Calculated properties

Formula  Symmetry  Case  expt.  Functional  Remark  Result
K₂TlAcO₄  P2/m  -  -  HSE06  -  calculated least direct gap 2.36 eV; calculated band gap with spin-orbit coupling 1.76 eV; calculated least direct gap with spin-orbit coupling 2.25 eV
alpha-cristobalite GeO₂  -  ε_[110] = -0.8%, uniaxial  -  LDA  -  electron effective mass 0.43 electron masses
ThCoSn  P-62m  -  -  r2SCAN  -  formation energy -0.4 eV per atom
NbVW₄  P4/mmm  -  -  r2SCAN  -  resistivity times mean free path along worst axis 12.6 ×10⁻¹⁶ Ω m²
Ag₂PbThBr₈  P1̄  -  -  r2SCAN+rVV10  -  quadrupole coupling size (Th) 1188 MHz; highest NQR line (Th) 326 MHz
Sc3ZrTi  Amm2  -  -  r2SCAN  -  elastic constant (C11) 136 GPa; elastic constant (C12) 41.7 GPa; elastic constant (C13) 29.8 GPa; elastic constant (C22) 127 GPa; elastic constant (C23) 41.4 GPa; elastic constant (C33) 116 GPa
Ge₂Ta₂O₈(SO₄)  Cc  -  -  r2SCAN  -  static dielectric constant 10
Ta₂SnVS₈  Pmm2  -  -  rVV10  -  lowest optical phonon at the zone centre (negative if imaginary) -31.09 cm⁻¹
tetragonal InTe  -  -  -  r2SCAN+rVV10  -  states at the Fermi level per eV per atom of its element (In 5s) 0.016; states at the Fermi level per eV per atom of its element (In 5p) 0.014; states at the Fermi level per eV per atom of its element (Te 5s) 0.003; states at the Fermi level per eV per atom of its element (Te 5p) 0.014
ZnS  P6₃mc  -  ZnS (phase not stated): pressure slope of the gap 63.5 meV/GPa (linear coefficient); ZnS (β, F-43m): bulk modulus 76.6 GPa  r2SCAN  -  gap slope with pressure 58.5 meV/GPa; calculated gap slope with log volume -4.60 eV; calculated least direct gap slope with log volume -4.60 eV; hydrostatic bulk modulus 78.6 GPa
a-SiN₀.₂₃₅ (density 2.289 g/cm³)  -  -  -  r2SCAN+rVV10  a learned potential made the glass; this method failed its lab check; its conductivities tend to be low  Allen-Feldman thermal conductivity at 300 K 0.748 W/(m K); thermal diffusivity at 300 K 0.445 mm²/s
Mn₅Fe₄Ni  P4/mmm  -  -  optPBE-vdW  -  magnetic moment 1.7 μB per atom